compound, space group, theory, remark, result
Ni5Sn3, Cmmm, HSE06, -, unit-cell volume 224.0 Å³; number of formula units Z 2
CaPtH4, C2/c, r²SCAN, -, unit-cell volume 256.3 Å³; number of atoms in the cell 24; volume per atom 10.68 Å³
GaHBr, Immm, PBEsol, -, unit-cell volume 300.7 Å³; number of atoms in the cell 12
AgZn4Al2, C2/m, PET-OMAD-S (machine-learned potential), -, unit-cell volume (14 atoms) 219.5 Å³
Zn4S2SeTe, Amm2, MS-PBEl, -, unit-cell volume 367.4 Å³; number of formula units Z 2
Pt2LiB, P-3m1, r²SCAN, -, unit-cell volume (Z = 1) 54.31 Å³
TiVO3, Pm-3m, PET-OMat-S (machine-learned potential), not the ground state, unit-cell volume 55.25 Å³; number of formula units Z 1; volume per atom 11.05 Å³
V2PO4N, Cc, r2SCAN+rVV10, -, unit-cell volume (32 atoms) 347.8 Å³; volume per atom 10.87 Å³